Q: What does GGA-PBEsol give for Sc₅Se₄ (space group R-3m)?
A: The cell volume (hexagonal axes) is 557.3 Å³ and the number of formula units Z is 3.

Q: What does PET-MAD-S 1.6 (machine-learned potential) give for RbTlIn₂I₄ (space group P2/m)?
A: The cell volume is 355.3 Å³ and the number of atoms in the cell is 8.

Q: What does r²SCAN give for Ca₆TiS₈ (space group Fm-3m)?
A: The unit cell volume is 1419 Å³ and the number of atoms in the cell is 60.

Task: estimate the MACE-MPA-0 (machine-learned potential) result for SnSiO₄ (space group Pmn2₁).
Answer: unit-cell volume (12 atoms) 122.7 Å³

Q: What does r2SCAN+rVV10 give for ScSbS3 (space group Pnma)?
A: The unit-cell volume (Z = 4) is 459.4 Å³.

Q: What does GGA-PBE give for RhCo (space group P-6m2)?
A: The conventional cell volume (Z = 1) is 25.78 Å³.

Q: What does HSE give for GdSeF (space group P4/nmm)?
A: The volume of the conventional unit cell is 110.1 Å³ and the number of atoms in the cell is 6.

Q: What does GGA-PBEsol give for LuAgF₄ (space group P4/mmm)?
A: The volume of the unit cell is 82.04 Å³ and the number of formula units Z is 1.

Task: estimate the r²SCAN result for AgRhPbS4 (space group Imma).
Answer: unit cell volume 595.2 Å³ and number of atoms in the cell 28

Q: What does GGA-PBEsol give for Sr₂HfTiO₆ (space group P4mm)?
A: The unit cell volume is 128.8 Å³ and the number of formula units Z is 1.

Q: What does PET-OMat-S (machine-learned potential) give for Cu₇Fe (space group I4/mmm)?
A: The volume of the conventional unit cell is 189.8 Å³ and the number of atoms in the cell is 16.

Q: What does HSE give for SrCdSiSe₄ (space group Ama2)?
A: The cell volume is 780.6 Å³ and the number of formula units Z is 4.